DFT results

Calculations on Sn2GeS3 (#15) with TASK yield a calculated band gap Eg of 0.16 eV. With r2SCAN, we obtain for Zr5Sn3 (#193) an ε′(633 nm) of 2.3 and an ε2 at 633 nm of 22. With r2SCAN, we obtain for SrSi2 (P4332) an average on-site harmonic force constant for strontium of 61 N/m and an average on-site harmonic force constant for silicon of 132 N/m. Calculations on Sc4Ru2PdGa (#166) with r2SCAN yield a closest Sc–Pd contact distance of 2.79 Å, a closest Sc–Ru contact distance of 2.79 Å and a closest Sc–Ga contact distance of 2.82 Å. With r2SCAN, we obtain for PdAuO2 (C2/m) a calculated band gap Eg of 0.00 eV. With r2SCAN, we obtain for MnPt2Se6 (C2/m) (remark: the magnetic order is undecided) a max. atomic moment of 3.74 μ_B, a saturation magnetisation μ_0M_s of 0.21 T, an absolute spin polarisation at the Fermi level of 51 % and a min(E_non-FM) − EFM of 4 meV per magnetic atom. Calculations on Ba3Ge2As4 (C2/c) with r2SCAN+rVV10 yield a distance to the convex hull of 0.0 meV/atom, a cohesive energy (E_coh) of 3.97 eV atom⁻¹ and a crystallographic density Dx of 5.09 g/cm^3. Calculations on the (100) SrAgZnSi2 surface (#119) (8.5 Å film) with HSE06 (remark: doubtful: it includes the strain energy of another functional's geometry) yield a surface energy per unit area of 1.01 J m⁻². With r2SCAN, we obtain for Pt8Zn2As (#123) a R(450 nm) of 65 %, a R(550 nm) of 66 %, a R(633 nm) of 68 % and a R(650 nm) of 68 %. Calculations on electrons in Te2Se (#160) with HSE06+SOC yield a maximum power factor per unit relaxation time (PF/τ) for Seebeck magnitudes ≥ 100 μV/K at room temperature of 1.6 ×10¹⁰ W/(m K² s). With r2SCAN and HSE06, we obtain for Cs4IrO4 (#12) a high-frequency dielectric constant of 3.54, an ionic dielectric constant of 6.27, a refraction index of 1.88, a Δn of 0.219, a sub-gap reflectivity R of 0.094 and an electronic polarizability volume of 24.5 Å³ per formula unit. With r2SCAN, we obtain for the (103) Sc3TiPd4 surface (#123) a surface energy per unit area of 1.41 J m⁻². With r2SCAN+rVV10, we obtain for orthorhombic Nb2B3(010)/orthorhombic InBr(010) (remark: this method failed a lab check: work of separation) a separation work of 1.27 J m⁻². Calculations on Sc0.6Si0.4O1.7 deposited on 4H-SiC with r2SCAN with hybrid band edges (remark: a learned potential made the glass) yield a VBO (4H-SiC relative to Sc0.6Si0.4O1.7) of 2.50 eV. Calculations on Au4Cr (#87) with r2SCAN (remark: not the ground state) yield a total magnetic moment per atom of 0.81 μ_B/atom. With r2SCAN, we obtain for Ba2Pd2Cu (#15) a closest Pd–Cu contact distance of 2.67 Å and a closest Ba–Pd contact distance of 3.15 Å. Calculations on In2GaNpBr6 (#146) with r2SCAN+rVV10 shifted to the HSE06 gap yield a refractive index in the long-wavelength limit of 2.02, a high-frequency dielectric constant of 4.10, a refractive index n (λ = 589 nm) of 2.10, a long-wavelength birefringence of 0.033, a birefringence Δn at 589 nm of 0.033 and a constringence of 20. With r2SCAN, we obtain for Ca4Al6O12S (I-43m) a V/N of 16.0 Å³ per atom. With r2SCAN, we obtain for V4MnAl (C2/m) a V 3d PDOS per atom integrated over occupied states of 4.0, an occupied V 3d band centre relative to EF of -1.59 eV, a Mn 3d PDOS per atom integrated over occupied states of 5.8, an occupied Mn 3d band centre relative to EF of -2.30 eV, an Al 3p PDOS per atom integrated over occupied states of 2.7 and an occupied Al 3p band centre relative to EF of -2.92 eV. With r2SCAN, we obtain for α-argentic fluoride (#61) a G of 20.6 GPa, an elastic modulus of 55.1 GPa, a Poisson's ratio of 0.34, a crystallographic density Dx of 5.79 g/cm^3, a B of 54.7 GPa and a universal anisotropic index of 1.9. As measured, AgF2 (Pbca) has a density of 5.942 g/cm³ (293 K). With r2SCAN, we obtain for SrBi2HfO6 (#146) (at 9 GPa) (remark: without LO-TO splitting) a top zone-centre optical mode of 668 cm-1. Calculations on CoGa3 (#136) with r2SCAN yield a λep of 0.43, a relative contribution of the three lowest phonon branches to λ of 22 %, a superconducting Tc of 0.31 K, a superconducting Tc from anisotropic theory of 0.65 K, a McMillan superconducting critical temperature of 0.37 K and a Tc (Allen-Dynes) of 0.37 K. Calculations on Sb_Sn in ilmenite-type magnesium metastannate (in the growth that favours it most) with r2SCAN with HSE06 band edges (remark: further charges may be stable) yield a defect formation energy at the valence band maximum (q = +1) of -3.20 eV and a defect formation energy at the valence band maximum (q = -1) of 5.63 eV. With r2SCAN, we obtain for the (111) TaRu3 surface (#221) (TaRu3 termination above TaRu3) a scalar surface stress ½ Tr f (positive if tensile) of 2.5 N/m. With r2SCAN+U, we obtain for Zn2Ni3O8 (C2/m) a G of 56.7 GPa, an elastic modulus of 153 GPa, a Poisson's ratio of 0.35, a crystallographic density Dx of 5.73 g/cm^3, a B of 170 GPa and a universal anisotropic index of 3.7. With r2SCAN, we obtain for the (010) Ca2AlTaO6 surface (#14) (a half-occupied layer of O termination above a half-occupied layer of O, Ca, O, AlTa, O, Ca and 2 O) an O surface-atom displacement along the outward normal, referenced to the slab center of -0.01 Å. Calculations on ThRh2B2C (#139) with r2SCAN yield a calculated band gap Eg of 0.00 eV. With r2SCAN with HSE06 band edges, we obtain for H_i in trirutile zinc tantalate (in the growth that favours it most) a defect formation energy at the valence band maximum (q = +1) of -2.07 eV and a defect formation energy at the valence band maximum (q = -1) of 6.18 eV. With r2SCAN+rVV10, we obtain for trigonal PtSe2(0001)/hexagonal Si3N4(0001) (remark: this method failed a lab check: work of separation) a separation work of 0.651 J m⁻². With r2SCAN, we obtain for SrIrPtAl2 (#129) a volume-normalized absorption cross section of a small nanosphere in water (400–700 nm) of 21 μm²/μm³ and a volume-normalized absorption cross section of a small nanosphere in water (700–1350 nm) of 5.8 μm²/μm³. Calculations on Ca2CI (#10) with r2SCAN+rVV10 yield a DOS(EF) (with SOC) of 0.47 per eV per atom. Calculations on C10H10CrO5S (#2) with r2SCAN+rVV10 yield an effective electron mass at 30° to the [101] direction of 21 m0 and an effective electron mass at 21° to the [10−1] direction of 25 m0.